Computed values

formula, symmetry, system, functional, remark, result
triclinic Cd₁₀SSe₅Te₄, P1, "arsenic substitutional on tellurium (site 1 of 4), 1 in 8", r2SCAN, -, cell length a 4.405 Å; unit cell dimension b 7.640 Å; c 18.33 Å; average bond length at the dopant site (4 nearest neighbors) 2.598 Å; change in average atomic volume -1.217 %
cubic calcium lanthanum oxide CaLa₂O₄, Fd3̄m, on the lattice of CaY2O4, HSE06, -, "Poisson's ratio ν_H in the Hill approximation 0.459; speed of sound (longitudinal, polycrystalline) 5.975 km/s; S-wave velocity of the polycrystalline material 1.648 km/s; Θ_D (elastic) 223.3 K"
cubic perovskite RbHgF3, Pm-3m, -, r2SCAN, -, n(Rb 4p) per atom summed over filled states 6.0; barycentre of the filled part of the Rb 4p band referenced to the valence band edge E_v -9.24 eV; n(Hg 5d) per atom summed over filled states 9.9; barycentre of the filled part of the Hg 5d band referenced to the valence band edge E_v -4.49 eV; n(F 2p) per atom summed over filled states 5.8; barycentre of the filled part of the F 2p band referenced to the valence band edge E_v -3.01 eV
AuGaS2, Ibam, -, HSEsol, -, electronic contribution to the dielectric constant 6.23; minimum optical phonon frequency at q = 0 49 cm^-1; max. Gamma-point phonon frequency (incl. LO/TO splitting) 403 cm^-1
monoclinic Cu₂Li₂O₆Te, C2/m, -, HSE06, -, maximum magnitude of the atomic-sphere moment μ(Cu) 0.73 μ_B; maximum magnitude of the atomic-sphere moment μ(O) 0.10 μ_B
hexagonal zirconium iridium bismuth antimonide Zr₆IrBiSb, P6̄2m, -, PBEsol, -, volume per atom 22 A^3/atom
PbMn(SO4)2, P43212, -, r2SCAN+U, -, Pb-site V_zz 15.1 ×10²¹ V/m²; asymmetry parameter η of the Pb EFG tensor 0.52; Mn-site V_zz -2.06 ×10²¹ V/m²; asymmetry parameter η of the Mn EFG tensor 0.96; absolute value of eQV_zz/h at the manganese nucleus 16.4 MHz; highest Mn NQR frequency 4.38 MHz
Bi2O3-Nb2O5-Ta2O5-TiO2 glass (molar ratio 65.4:13.1:8.4:13.1), -, -, r2SCAN+rVV10, a learned potential made the glass, high-frequency dielectric constant ε_∞ 5.11; static dielectric constant ε_0 31.7